Calculated properties

r2SCAN predicts that the (211) surface of cubic LaPd3O4 in Pm-3n, cubic has an E_ads(H) from r2SCAN of -0.99 eV, a r2SCAN E_ad(CO) of -2.049 eV and an E_ads(H) − E_ads(CO) (r²SCAN) of 1.06 eV.